[r2SCAN] Zn2Sn2AsP3 (C2): largest linear electro-optic coefficient = 3.24 pm/V, largest product of the cubed refractive index and the Pockels coefficient = 122 pm/V, largest n³r divided by the dielectric constant along the field = 9.05 pm/V
[r²SCAN+U] CrTiWO6 (P42nm): net magnetization = 0.4 μ_B/atom
[r²SCAN with HSE06 band edges] YCuS2 (Pnma), yttrium antisite on the copper site (Y(Cu)): (0/-) charge transition level above the VBM = 2.54 eV, (0/-) charge transition level below the CBM = 0.13 eV
[PET-OMAD-S (machine-learned potential)] Mg2AgGaTe4 (I-42m): enthalpy of formation = -0.5 eV atom⁻¹